First-principles data

We ran DFT-PBEsol on PbS (lead sulphide) (space group Cmcm) and found that its formation energy from the elements is -0.51 eV/atom. In experiments on PbS (Fm-3m), the formation enthalpy is -100.4 kJ/mol, or -0.5203 eV/atom (298 K).
We ran DFT (r2SCAN) on Co4MgTh (space group P6_3mc) and found that its formation energy from the elements is 0.00 eV/atom.
We ran r2SCAN+U+rVV10 on Mn(OH)3 (manganic hydroxide) (space group Cc) and found that its formation energy from the elements is -1.41 eV/atom. Experimentally, Mn(OH)3 (phase not stated) has a formation enthalpy of -221 kcal/mol (298 K).
When CuIr (space group P-6m2) is calculated with DFT (r2SCAN), the formation energy from the elements is 0.12 eV/atom.
When Co4Fe2TiZr (space group P4/mmm) is calculated with DFT (r2SCAN), the formation energy from the elements is -0.23 eV/atom.
When Ni(OH)2 (nickel dihydroxide) (space group R-3m) is calculated with r2SCAN+rVV10, the formation energy from the elements is -1.12 eV/atom. In the lab, Ni(OH)2 (P-3m1) shows a formation enthalpy of -529.7 kJ/mol (298 K).
We ran DFT-PBEsol on VZrC (space group R3m) and found that its formation energy from the elements is -0.48 eV/atom.
When AlCu (space group P4/mmm) is calculated with DFT-PBEsol, the formation energy from the elements is -0.17 eV/atom. In experiments on AlCu (C2/m), the formation enthalpy is -9.8 kcal/mol, or -0.212 eV/atom (298 K).
When Bi2Se3 (bismuth triselenide) (space group C2/m) is calculated with HSE06+D3, the formation energy from the elements is -0.36 eV/atom. Experimentally, Bi2Se3 (R-3m) has a formation enthalpy of -0.2906 eV/atom.
We ran DFT (r2SCAN) on NiErSi3 (space group Cmmm) and found that its formation energy from the elements is -0.71 eV/atom.
When Ti2La2SrO7 (space group I4/mmm) is calculated with DFT (r2SCAN), the formation energy from the elements is -3.44 eV/atom.
We ran PET-OMat-S (machine-learned potential) on WVSi (space group F-43m) and found that its formation energy from the elements is 0.59 eV/atom.
We ran DFT (r2SCAN) on Rb2PdF6 (space group Fm-3m) and found that its formation energy from the elements is -2.34 eV/atom.
We ran DFT (r2SCAN) on HfNa2Sb2 (space group P-3m1) and found that its formation energy from the elements is -0.48 eV/atom.
When Li2TiO3 (lithium metatitanate) (space group Pmmn) is calculated with hybrid DFT (HSE06), the formation energy from the elements is -2.73 eV/atom. In the lab, Li2TiO3 (C2/c) shows a formation enthalpy of -1670.7 kJ/mol (298.15 K).
When CuLi3O2 (space group Ibam) is calculated with DFT (r2SCAN), the formation energy from the elements is -1.62 eV/atom.
We ran optB86b-vdW on AuBiTe3 (space group R3m) and found that its formation energy from the elements is -0.07 eV/atom.
When RhRuTi2 (space group Fm-3m) is calculated with DFT (r2SCAN), the formation energy from the elements is -0.80 eV/atom.
When ZrPdRa2O6 (space group R3m) is calculated with DFT (r2SCAN), the formation energy from the elements is -2.56 eV/atom.
We ran r2SCAN+rVV10 on KTlC4 (space group Cmmm) and found that its formation energy from the elements is -0.04 eV/atom.
We ran DFT (r2SCAN) on Ge3VO8H (space group Pm) and found that its formation energy from the elements is -1.84 eV/atom.
We ran DFT (r2SCAN) on β-Ga2Se3 (space group Cc) and found that its formation energy from the elements is -0.70 eV/atom. Measurements on Ga2Se3 (phase not stated) find a formation enthalpy of -405.85 kJ/mol (298 K).
When PuB4 (plutonium tetraboride) (space group P4/mbm) is calculated with DFT-PBE, the formation energy from the elements is -0.52 eV/atom.
We ran r2SCAN+rVV10 on CaSiN2 (space group Pna21) and found that its formation energy from the elements is -1.49 eV/atom.